[r2SCAN+rVV10] rhombohedral CaYAsSe (R3m): vibrational entropy S_vib at T = 50 K = 11.6 J/(mol K), vibrational entropy S_vib at T = 100 K = 44.8 J/(mol K), vibrational entropy S_vib at T = 200 K = 100.4 J/(mol K), vibrational entropy S_vib at T = 298 K = 137.6 J/(mol K), vibrational entropy S_vib at T = 600 K = 205.2 J/(mol K), vibrational entropy S_vib at T = 1000 K = 256.0 J/(mol K)
[PBEsol+DMFT] orthorhombic HfTa5Mn6(010) surface (Cmmm), 19.4 Å film: electronic specific heat coefficient = 45.02 mJ/(mol K²)
[PBEsol+DMFT] orthorhombic NbNi (Pmma): electronic specific heat coefficient = 6.938 mJ/(mol K²)
[r2SCAN+DMFT at 600 K with a fixed double counting] Ti6Ga2N (P4/mmm): DMFT magnetic-ion character of the band-edge states (lesser of the two edge values, 0 if there is no gap or a broad band defines it) = 0.00 %, electronic heat capacity coefficient by DMFT = 29.97 mJ/(mol K²)